{"compound": "CaMgAsBr", "space_group": "R-3m", "method": "HSE06", "theoretical energy gap [eV]": 2.60}